r²SCAN with HSE06 band edges predicts that La substituting for Ca (La$_\text{Ca}$) in Sr$_6$CaHfB$_6$O$_{18}$ (space group #148) (in the growth that favours it most) (remark: further charges may be stable) has a defect formation energy ΔH$_D$,q (q = +1, E$_F$ = E$_V$) of -3.50 eV.
r²SCAN with HSE06 band edges predicts that Nb substituting for W (Nb$_\text{W}$) in WScN$_3$ (space group #161) (in equilibrium with the phases into which the crystal would decompose) has a defect formation energy ΔH$_D$,q (q = -1, E$_F$ = E$_V$) of 2.68 eV.
r²SCAN with HSE06 band edges gives Ce vacancy in CeSiO4 (space group I41/amd) (in the growth that favours it most) a defect formation energy ΔH$_D$,q (q = +2, E$_F$ = E$_V$) of 8.68 eV, a defect formation energy ΔH$_D$,q (q = 0, E$_F$ = E$_V$) of 9.43 eV, a defect formation energy ΔH$_D$,q (q = -1, E$_F$ = E$_V$) of 10.76 eV, a defect formation energy ΔH$_D$,q (q = -2, E$_F$ = E$_V$) of 11.84 eV and a defect formation energy ΔH$_D$,q (q = -4, E$_F$ = E$_V$) of 14.59 eV.
r²SCAN with HSE06 band edges predicts that S substituting for F (S$_\text{F}$) in Li$_2$GeF$_6$ (lithium hexafluorogermanate) (space group #136) (site 8j at 0.31 0.31 0.35, in the growth that favours it most) (remark: further charges may be stable) has a defect formation energy ΔH$_D$,q (q = +3, E$_F$ = E$_V$) of -5.72 eV, a defect formation energy ΔH$_D$,q (q = +2, E$_F$ = E$_V$) of -3.60 eV, a defect formation energy ΔH$_D$,q (q = +1, E$_F$ = E$_V$) of -0.49 eV, a defect formation energy ΔH$_D$,q (q = 0, E$_F$ = E$_V$) of 2.88 eV and a defect formation energy ΔH$_D$,q (q = -1, E$_F$ = E$_V$) of 8.50 eV.
r²SCAN with HSE06 band edges gives Li substituting for Zn (Li$_\text{Zn}$) in Zn$_2$SnO$_4$ (zinc orthostannate) (space group #65) (in the growth that favours it most) (remark: further charges may be stable) a defect formation energy ΔH$_D$,q (q = 0, E$_F$ = E$_V$) of 1.32 eV and a defect formation energy ΔH$_D$,q (q = -1, E$_F$ = E$_V$) of 2.40 eV.
r²SCAN with HSE06 band edges predicts that C substituting for N (C$_\text{N}$) in AlCa$_3$N$_3$ (space group #14) (site 4e at 0.26 0.62 0.53, in the growth that favours it most) has a defect formation energy ΔH$_D$,q (q = +1, E$_F$ = E$_V$) of 1.66 eV, a defect formation energy ΔH$_D$,q (q = 0, E$_F$ = E$_V$) of 2.58 eV and a defect formation energy ΔH$_D$,q (q = -1, E$_F$ = E$_V$) of 4.29 eV.
r²SCAN with HSE06 band edges predicts that O vacancy in Ba2ZnO3 (space group C2/c) (site 4e at 0 0.0 0.25, in the growth that favours it most) (remark: further charges may be stable) has a defect formation energy ΔH$_D$,q (q = +2, E$_F$ = E$_V$) of -3.44 eV, a defect formation energy ΔH$_D$,q (q = +1, E$_F$ = E$_V$) of -1.25 eV and a defect formation energy ΔH$_D$,q (q = 0, E$_F$ = E$_V$) of 1.13 eV.
r²SCAN with HSE06 band edges predicts that a Ca interstitial (Ca$_\text{i}$) in Ta$_2$Ca$_4$O$_9$ (space group #14) (in the growth that favours it most) (remark: further charges may be stable) has a defect formation energy ΔH$_D$,q (q = +2, E$_F$ = E$_V$) of -3.96 eV.
r²SCAN with HSE06 band edges predicts that N on P's site in pseudocubic Si3P4 (space group P-43m) (in the growth that favours it most) has a defect formation energy ΔH$_D$,q (q = +1, E$_F$ = E$_V$) of 1.85 eV and a defect formation energy ΔH$_D$,q (q = 0, E$_F$ = E$_V$) of 1.68 eV.
r²SCAN+rVV10 with HSE06 band edges gives H in an interstitial position (H$_\text{i}$) in Cd$_2$TeSe (space group #122) (in the growth that favours it most) a defect formation energy ΔH$_D$,q (q = +1, E$_F$ = E$_V$) of 0.84 eV and a defect formation energy ΔH$_D$,q (q = -1, E$_F$ = E$_V$) of 3.33 eV.
r²SCAN with HSE06 band edges predicts that La substituting for Ca (La$_\text{Ca}$) in double perovskite MoCaSr$_2$O$_6$ (in the growth that favours it most) (remark: further charges may be stable) has a defect formation energy ΔH$_D$,q (q = +2, E$_F$ = E$_V$) of -3.75 eV, a defect formation energy ΔH$_D$,q (q = +1, E$_F$ = E$_V$) of -2.93 eV and a defect formation energy ΔH$_D$,q (q = 0, E$_F$ = E$_V$) of 0.32 eV.
r²SCAN+rVV10 with HSE06 band edges predicts that a Nb vacancy defect (Vac$_\text{Nb}$) in NbAu$_3$Te$_4$ (space group #215) (in the growth that favours it most) (remark: further charges may be stable) has a defect formation energy ΔH$_D$,q (q = -5, E$_F$ = E$_V$) of 6.50 eV.
r²SCAN with HSE06 band edges predicts that a Ge vacancy defect (Vac$_\text{Ge}$) in Li$_2$CaGeO$_4$ (lithium calcium germanate) (space group #121) (in the growth that favours it most) (remark: further charges may be stable) has a defect formation energy ΔH$_D$,q (q = -2, E$_F$ = E$_V$) of 11.45 eV, a defect formation energy ΔH$_D$,q (q = -3, E$_F$ = E$_V$) of 14.86 eV and a defect formation energy ΔH$_D$,q (q = -4, E$_F$ = E$_V$) of 18.71 eV.
r²SCAN with HSE06 band edges predicts that C substituting for O (C$_\text{O}$) in delafossite ScAgO$_2$ (space group #166) (in equilibrium with the phases into which the crystal would decompose) has a defect formation energy ΔH$_D$,q (q = +4, E$_F$ = E$_V$) of 5.36 eV, a defect formation energy ΔH$_D$,q (q = +3, E$_F$ = E$_V$) of 6.38 eV, a defect formation energy ΔH$_D$,q (q = +1, E$_F$ = E$_V$) of 9.34 eV, a defect formation energy ΔH$_D$,q (q = 0, E$_F$ = E$_V$) of 10.19 eV, a defect formation energy ΔH$_D$,q (q = -1, E$_F$ = E$_V$) of 12.51 eV and a defect formation energy ΔH$_D$,q (q = -2, E$_F$ = E$_V$) of 15.28 eV.
r²SCAN with HSE06 band edges predicts that a Mg-on-Zn antisite (Mg$_\text{Zn}$) in ZnMg$_3$O$_4$ (space group #215) (in the growth that favours it most) has a defect formation energy ΔH$_D$,q (q = 0, E$_F$ = E$_V$) of 0.26 eV.
r²SCAN with HSE06 band edges gives C substituting for O (C$_\text{O}$) in Ti$_3$O$_3$N$_2$ (space group #63) (site 4c at 0 0.75 0.25, in equilibrium with the phases into which the crystal would decompose) (remark: further charges may be stable) a defect formation energy ΔH$_D$,q (q = +1, E$_F$ = E$_V$) of 2.48 eV, a defect formation energy ΔH$_D$,q (q = 0, E$_F$ = E$_V$) of 4.50 eV and a defect formation energy ΔH$_D$,q (q = -1, E$_F$ = E$_V$) of 6.36 eV.